When NbRu₂Al₃ (P4/mmm) is calculated with r2SCAN, the unit cell volume is 86.39 Å³ and the number of formula units Z is 1.
We ran PBEsol on Ti₂Ga₃N₅ (Imm2) and found that its unit cell volume (Z = 2) is 232.6 Å³.
We ran Tersoff (force field) on Ge₂Si (I4̄m2) and found that its unit cell volume is 260.5 Å³ and its number of atoms in the cell is 12.
When CrF2 (Pbcn) is calculated with r²SCAN+U, the unit cell volume (12 atoms) is 153.5 Å³ and the volume per atom is 12.79 Å³.
We ran r2SCAN on Zn4Hg2SeSTe4 (C2) and found that its unit cell volume is 675.5 Å³ and its number of formula units Z is 2.
We ran HSEsol on HfTiNbCu (P4mm) and found that its unit cell volume (4 atoms) is 67.25 Å³.
We ran r2SCAN on HgP₂ (C2/m) and found that its unit cell volume (Z = 2) is 140.5 Å³.
We ran r2SCAN on LiGdO₂ (P2₁/c) and found that its unit cell volume is 217.6 Å³ and its number of formula units Z is 4.
We ran SCC-DFTB (tight binding) on hcp Ag and found that its unit cell volume is 38.59 Å³, its number of atoms in the cell is 2 and its volume per atom is 19.30 Å³.
We ran r2SCAN on RhPd3Cu12 (P4/mmm) and found that its unit cell volume is 197.1 Å³ and its number of atoms in the cell is 16.
When Ba₄Ge₃O₁₀ (I4/mmm) is calculated with rigid-ion Morse (force field), the unit cell volume is 444.9 Å³, the number of atoms in the cell is 34 and the volume per atom is 13.09 Å³.
We ran PET-MAD-S 1.6 (machine-learned potential) on MgGa2GeN4 (I-42m) and found that its unit cell volume (Z = 2) is 184.7 Å³.
We ran PBEsol on La₂TiCoS₆ (Fm3̄m) and found that its unit cell volume (40 atoms) is 754.3 Å³ and its volume per atom is 18.86 Å³.
We ran PET-MAD-S 1.6 (machine-learned potential) on orthorhombic BaTiO₃ and found that its unit cell volume (10 atoms) is 130.2 Å³.
We ran LDA on breithauptite (NiSb) (P6₃/mmc) and found that its unit cell volume (4 atoms) is 65.16 Å³ and its volume per atom is 16.29 Å³.
We ran r2SCAN on NiTa2S6 (P42/mnm) and found that its unit cell volume is 342.3 Å³ and its number of formula units Z is 2.
When ScAg₃AsPO₈ (Cm) is calculated with r2SCAN, the unit cell volume (Z = 2) is 364.9 Å³ and the volume per atom is 13.03 Å³.
We ran r²SCAN+rVV10 on Sn₃O₂ (P2₁/c) and found that its unit cell volume (Z = 16) is 1555 Å³.
When La₃Os (R3̄c) is calculated with r2SCAN, the unit cell volume (hexagonal axes) is 853.2 Å³, the number of formula units Z is 6 and the volume per atom is 35.55 Å³.
When Cs₃MgBr₅ (I4/mcm) is calculated with PBEsol, the unit cell volume (Z = 4) is 1396 Å³.
We ran r2SCAN on Zr₃TiGaAl₃ (Pm) and found that its unit cell volume (8 atoms) is 146.5 Å³.
When VCuIn₂ (P4/mmm) is calculated with r2SCAN, the unit cell volume (Z = 1) is 67.49 Å³.
When CaWSe4 (I41/a) is calculated with optB88-vdW, the unit cell volume (Z = 4) is 675.1 Å³.
We ran r2SCAN on KSi2O3N (P6322) and found that its unit cell volume is 192.9 Å³ and its number of atoms in the cell is 14.